First-principles data

* Mn3Ga2O8 (C2/m), at 600 K: r²SCAN+U median velocity of phonons carrying heat along the worst-conducting direction 2.5 km s⁻¹, median lifetime of the phonons responsible for heat conduction along the hardest heat-flow direction 6.0 ps
* CrNbSe4S (P21/m), at 300 K: r²SCAN+rVV10 median speed of the phonons responsible for heat conduction along the easiest heat-flow direction 1.7 km s⁻¹, median phonon lifetime (heat-carrying modes, κ_max direction) 15 ps
* TiP2Se6 (R3), temp. 600 K: r²SCAN+rVV10 median velocity of phonons carrying heat along the worst-conducting direction 1.3 km s⁻¹, median lifetime of the phonons responsible for heat conduction along the hardest heat-flow direction 20 ps
* carlfriesite (CaTe3O8), temp. 300 K: r2SCAN median velocity of phonons carrying heat along the worst-conducting direction 1.6 km s⁻¹, median lifetime of the phonons responsible for heat conduction along the hardest heat-flow direction 12 ps
* Ba(IO3)2 (barium iodate) (C2/c), temp. 300 K: r2SCAN median speed of the phonons responsible for heat conduction along the easiest heat-flow direction 1.5 km s⁻¹, median phonon lifetime (heat-carrying modes, κ_max direction) 5.6 ps
* RbVCl3 (P6_3/mmc), temp. 300 K: r²SCAN+U+rVV10 median speed of the phonons responsible for heat conduction along the easiest heat-flow direction 1.6 km s⁻¹, median phonon lifetime (heat-carrying modes, κ_max direction) 1.5 ps
* AgSbO3 (silver antimonate) (C2/m), temp. 300 K: r2SCAN median velocity of phonons carrying heat along the worst-conducting direction 2.1 km s⁻¹, median lifetime of the phonons responsible for heat conduction along the hardest heat-flow direction 11 ps
* hexagonal lithium cadmium borate, temp. 300 K: r2SCAN median velocity of phonons carrying heat along the worst-conducting direction 2.2 km s⁻¹, median lifetime of the phonons responsible for heat conduction along the hardest heat-flow direction 24 ps